Task: estimate the r²SCAN+rVV10 result for Au1 La1 O1 Se1 (P2_1).
Answer: distance to the next valence band 0.01 eV

Task: estimate the r²SCAN result for the HfO2/Hf3W interface (remark: a learned potential made the glass).
Answer: work function of the parted electrode 3.527 eV and unrelaxed work of separation 3.468 J/m²

Q: What does HSE06 give for Cd1 Mg2 Te5 Zn2 (C2)?
A: The magnetic moment is 0.00 μB/atom.

Task: estimate the r²SCAN result for Au2 Ge1 La1 Si1 (I4mm).
Answer: interband ε2 (0.5 eV) 17, interband ε2 (0.75 eV) 27, interband ε2 (1 eV) 30, interband ε2 (1.25 eV) 23, interband ε2 (1.5 eV) 19 and interband ε2 (2 eV) 19

Task: estimate the rMS-RPBEl result for Ag6 Al1 Mg1 (P4/mmm).
Answer: density of states within about 0.2 eV of the Fermi level 0.271 states/eV per atom

Q: What does r²SCAN give for V4W2C3As3 (C2/c)?
A: The mean Bader charge (V) is 1.34 e, the mean Bader charge (W) is 1.28 e, the mean Bader charge (C) is -1.73 e and the mean Bader charge (As) is -0.91 e.

Task: estimate the r²SCAN with spin–orbit coupling result for Ca1 P3 (P-1) (remark: The undoped crystal's own electrons and holes change the coefficient by 10 μV/K or more up to 10¹⁹ per cm³ at 300 K, up to 10²⁰ at 600 K and up to 10²⁰ at 900 K, and the second set's often at heavier doping and lower temperature too. Those values, of which some even have their sign reversed, hang on the gap, and on giving electrons and holes the same relaxation time. r2SCAN usually makes a gap too narrow. HSE06 gives these bands a gap of 0.33 eV).
Answer: undoped Seebeck coefficient (third, 300 K) -127 μV/K, undoped Seebeck coefficient (third, 600 K) -125 μV/K and undoped Seebeck coefficient (third, 900 K) -112 μV/K

Q: What does r²SCAN give for In1 Pt1 Sb1 (P4/nmm)?
A: The states at the Fermi level per eV per atom of its element (Pt 5d) is 0.27, the states at the Fermi level per eV per atom of its element (In 5s) is 0.095, the states at the Fermi level per eV per atom of its element (In 5p) is 0.27, the states at the Fermi level per eV per atom of its element (Sb 5s) is 0.11 and the states at the Fermi level per eV per atom of its element (Sb 5p) is 0.51.